Calculated properties

BeGa2O4 (beryllium gallium oxide) (space group I-42d) was studied in GGA-PBEsol, where its bulk modulus equals 129 GPa. Co2Fe6V3O16(PO4) (space group C2) was studied in r2SCAN+U, where its largest altermagnetic splitting between spin-up and spin-down bands equals 0.44 eV, its mean altermagnetic band splitting equals 0.146 eV and its energy of the lowest non-altermagnetic order relative to the lowest altermagnetic order equals 11.1 meV per magnetic atom. The (11-20) surface of Mg2Pd4AuBi (space group R-3m) (11.3 Å film) was studied in r2SCAN+SOC, where its density of states within about 0.2 eV of the Fermi energy equals 0.427 states/eV per atom. Within r²SCAN, Ca2GaSbN4 (space group Pmn21) is found to have an E_form of -0.6 eV atom⁻¹. Within r²SCAN, LaTiPd6 intermetallic (space group P4/mmm) is found to have a ρλ along the worst axis of 29.2 ×10⁻¹⁶ Ω m². Within r2SCAN+rVV10, Ba4AuTe3 (barium gold telluride) (space group Pmmm) is found to have an average Bader charge of Ba of 1.37 e, an average Bader charge of Au of -1.24 e and an average Bader charge of Te of -1.42 e. YPd4P2 (yttrium palladium phosphide) (space group Pnma) was studied in r²SCAN, where its average Bader charge of Y equals 1.85 e, its average Bader charge of Pd equals -0.27 e and its average Bader charge of P equals -0.38 e. Within r2SCAN + SOC, CuScHfSe4 (space group Imma) (remark: The undoped crystal's own electrons and holes change the coefficient by 10 μV/K or more up to 10¹⁹ per cm³ at 300 K, up to 10²⁰ at 600 K and up to 10²⁰ at 900 K, and the second set's often at heavier doping and lower temperature too. Those values, of which some even have their sign reversed, hang on the gap, and on giving electrons and holes the same relaxation time. r2SCAN usually makes a gap too narrow. HSE06 gives these bands a gap of 0.47 eV) is found to have a thermoelectric power of the undoped crystal parallel to the c axis at 300 K of -19 μV/K, a thermoelectric power of the undoped crystal parallel to the c axis at 600 K of 9 μV/K and a thermoelectric power of the undoped crystal parallel to the c axis at 900 K of 27 μV/K.